First-principles data

| formula | symmetry | functional | remark | result |
|---|---|---|---|---|
| ThFe2 | No. 227 | AM05 | - | magnetic moment 2.91 μB/formula unit |
| CeCoF6 | R-3 | r²SCAN+U | the magnetic order is undecided | magnetic moment per formula unit 0.00 μB |
| Li6BeO4 | No. 50 | r2SCAN | - | magnetic moment per formula unit 0.00 μB |
| BaRh3Pb2 | No. 59 | r2SCAN | - | magnetic moment 0.00 μB/formula unit |
| PbNbTe2 | P-6m2 | r²SCAN+rVV10 | the magnetic order is undecided | net moment per formula unit 0.26 μB |
| Cs3Na2SiP3 | No. 64 | LAK | - | magnetic moment per formula unit 0.00 μB |
| CsKBe2V2O8 | P-3m1 | r²SCAN+rVV10 | - | magnetic moment per formula unit 0.00 μB |
| Nd2(OH)6·3H2O | Pmn21 | r²SCAN+rVV10 | 4f moments left out | magnetic moment per formula unit 0.00 μB |
| MnFe3Pb4 | R3 | PBEsol | another spin order may be lower | magnetic moment per formula unit 10.13 μB |
| Sc6O | No. 162 | r²SCAN+rVV10 | - | total magnetic moment 0.00 μB per formula unit |
| Sr6Mn3FeO14 | Amm2 | r²SCAN+U | - | magnetic moment 7.00 μB per formula unit |
| Li2MoFe3O8 | No. 36 | PBE+U | another spin order may be lower | total magnetic moment 4.00 μB/formula unit |
| platinum manganese | No. 123 | vdW-DF2 | in its own antiferromagnetic order | magnetic moment per formula unit 0.00 μB |
| CaLaSi4 | No. 191 | r2SCAN | - | magnetic moment 0.00 μB per formula unit |
| trigonal lithium hexafluorozirconate | - | r2SCAN | - | net magnetic moment 0.00 μB per formula unit |
| Pd2Tl | No. 62 | r2SCAN | - | magnetic moment 0.00 μB per formula unit |